Calculated properties

Q: What does r2SCAN meta-GGA give for AgCrP2S6 [#149]?
A: The unit cell volume is 203.8 Å³, the number of atoms in the cell is 10 and the volume per atom is 20.38 Å³.

Q: What does PET-OMat-S (machine-learned potential) give for LiNbSO6 [#146]?
A: The volume of the conventional unit cell (hexagonal axes, Z = 3) is 267.0 Å³.

Q: What does r2SCAN meta-GGA give for Lu5Ge3 [#193]?
A: The cell volume is 364.2 Å³ and the number of formula units Z is 2.

Q: What does r2SCAN meta-GGA give for MnSnN2 [#122]?
A: The unit-cell volume (Z = 4) is 223.5 Å³.

Task: estimate the PBE0 result for Ti3O5(OH)2 [#12].
Answer: conventional cell volume (48 atoms) 562.6 Å³

Task: estimate the HSE06 hybrid DFT result for Rb2ScInO4 [P-3m1].
Answer: cell volume V (8 atoms) 120.3 Å³

Q: What does r2SCAN meta-GGA give for YCoHfN3 [#12]?
A: The conventional cell volume (Z = 4) is 285.1 Å³.

Q: What does PET-MAD-S 1.6 (machine-learned potential) give for Ga4AlAs2Sb3 [#160]?
A: The unit cell volume (hexagonal axes) is 797.3 Å³, the number of atoms in the cell is 30 and the volume per atom is 26.58 Å³.

Q: What does DFT (PBEsol) give for body-centered tetragonal In?
A: The cell volume V is 51.14 Å³, the number of atoms in the cell is 2 and the volume per atom is 25.57 Å³.

Q: What does r²SCAN-L give for CaLaRu4P4 [#65]?
A: The volume of the conventional unit cell (Z = 2) is 348.6 Å³.

Task: estimate the PW91 result for normal spinel MgIn2O4.
Answer: cell volume V 740.0 Å³ and number of formula units Z 8

Q: What does DFT (PBEsol) give for ZrCuPdAl [#216]?
A: The unit cell volume (16 atoms) is 248.7 Å³.

Task: estimate the HSE06+D3 result for In2Te5 [#9].
Answer: unit cell volume 915.0 Å³ and number of atoms in the cell 28

Task: estimate the r2SCAN meta-GGA result for LiCu3Si [#63].
Answer: volume of the conventional unit cell (Z = 4) 230.6 Å³

Q: What does r2SCAN meta-GGA give for SrAl2C2 [#164]?
A: The volume of the unit cell (5 atoms) is 70.62 Å³.

Task: estimate the MACE-MPA-0+D3(BJ) (machine-learned potential) result for K2HgO2 [#139].
Answer: cell volume V 216.7 Å³ and number of atoms in the cell 10

Task: estimate the r2SCAN meta-GGA result for Cu2SiSeTe2 [#36].
Answer: cell volume V 579.7 Å³ and number of formula units Z 4

Q: What does LDA+SOC give for B2NSb [#187]?
A: The conventional cell volume (4 atoms) is 57.90 Å³ and the volume per atom is 14.48 Å³.

Q: What does r2SCAN meta-GGA give for AgIn2NiBiSb [#5]?
A: The volume of the conventional unit cell is 264.0 Å³ and the number of atoms in the cell is 12.

Q: What does r2SCAN meta-GGA give for Pb16Zn4Ti3SnNb8O48 [#8]?
A: The unit cell volume (160 atoms) is 2179 Å³.

Task: estimate the rev-vdW-DF2 result for Cd2Hg2S3Se [P3m1].
Answer: unit cell volume (8 atoms) 218.6 Å³

Q: What does r²SCAN+rVV10 give for WB2S4 [P-6m2]?
A: The unit cell volume (Z = 1) is 117.9 Å³.

Q: What does r2SCAN meta-GGA give for SrZr2NbN5 [#14]?
A: The cell volume is 540.7 Å³ and the number of atoms in the cell is 36.

Task: estimate the LAK result for awaruite (Ni3Fe).
Answer: conventional cell volume (Z = 1) 45.90 Å³ and volume per atom 11.47 Å³

Q: What does r2SCAN meta-GGA give for CaGa5 [Immm]?
A: The volume of the conventional unit cell (Z = 2) is 237.8 Å³.

Task: estimate the PET-OMat-S (machine-learned potential) result for Ge3Si [#164].
Answer: cell volume 183.2 Å³ and number of formula units Z 2

Q: What does DFT-LDA give for HfZrN2 [#187]?
A: The unit cell volume is 45.41 Å³ and the number of atoms in the cell is 4.

Q: What does DFT (PBEsol) give for GaAl5N6 [#156]?
A: The unit cell volume is 127.6 Å³ and the number of formula units Z is 1.

Q: What does r²SCAN+rVV10 give for C4H9NO [#14]?
A: The cell volume (60 atoms) is 475.2 Å³ and the volume per atom is 7.920 Å³.

Q: What does PET-MAD-S 1.6 (machine-learned potential) give for PdPtAg2 [#22]?
A: The unit cell volume is 257.5 Å³ and the number of atoms in the cell is 16.

Task: estimate the r²SCAN+U result for Rb5Fe4O9 [#5].
Answer: unit cell volume (Z = 2) 635.4 Å³ and volume per atom 17.65 Å³

Q: What does SCAN+rVV10 give for Sc5AgAu4 [#123]?
A: The unit cell volume (Z = 1) is 189.3 Å³.